DFT results

* GaP (P6₃/mmc, No. 194): rVV10 unit cell volume 101.7 Å³, number of atoms in the cell 4
* In₃Co₃Ir₃HfLu₂ (Imm2, No. 44): PBEsol (remark: not the ground state) volume of the conventional unit cell (24 atoms) 390.0 Å³
* In₂Rb₃I₅ (C2/m, No. 12): r²SCAN cell volume V (Z = 2) 947.9 Å³
* WPt2 (Immm): r²SCAN cell volume (Z = 2) 91.02 Å³
* CuBaPS₄ (I4̄, No. 82): r²SCAN unit cell volume 367.0 Å³, number of formula units Z 2
* InZnPdTi (F4̄3m, No. 216): PET-OMat-S (machine-learned potential) cell volume V (16 atoms) 269.6 Å³
* α-AlF₃ (R3̄c, No. 167): r²SCAN unit cell volume (hexagonal axes, Z = 6) 257.8 Å³
* ThBi₂B₂O₈ (R3̄m, No. 166): r2SCAN+rVV10 volume of the conventional unit cell (hexagonal axes, Z = 3) 430.6 Å³
* Sn₄WC₅ (P3m1, No. 156): r2SCAN+rVV10 cell volume 153.9 Å³, number of formula units Z 1, volume per atom 15.39 Å³
* In₄Ag₄Ca₃ (Immm, No. 71): r²SCAN unit cell volume 537.5 Å³, number of formula units Z 2
* In₄Se₃S₂ (P3m1, No. 156): r2SCAN+rVV10 unit cell volume (9 atoms) 243.3 Å³
* NiAgF₃ (C2/m, No. 12): r2SCAN+U unit cell volume (Z = 4) 260.6 Å³